formula, symmetry, functional, result
Pb2AlBiO6, Fm-3m, GGA-PBEsol, cell volume 509.7 Å³; number of formula units Z 4
NaLiO8Cl2, Amm2, RPBE+D3, cell volume 320.6 Å³; number of atoms in the cell 24